Calculated properties

According to RPBE, a (001)-oriented surface of tungsten silicide (WSi) (#129) (slab: large) has an adsorption energy of F by RPBE of -1.51 eV.